[r2SCAN+rVV10] BiInO2 [R-3m]: net magnetization = 0.00 Bohr magnetons per atom
[r2SCAN with spin–orbit coupling] Cr2RhTe6 [P-31m]: magneto-crystalline anisotropy energy density K_MCA = 0.62 MJ/m³, magnetocrystalline energy = 0.44 meV per magnetic atom
[r²SCAN] Sr2NiZn2 [C2/m]: shear modulus μ = 13.5 GPa, elastic modulus = 35.9 GPa, ν = 0.32, density ρ = 4.70 g/cm3, bulk modulus = 32.8 GPa, universal elastic anisotropy index = 0.46
[r2SCAN+D3(BJ)] InSe [C2/m], biaxially strained by -0.75% in the (100) plane (remark: doubtful: it relaxed to a cell whose proportions differ from the given one's by over 8%): volume = 26.5 Å^3/atom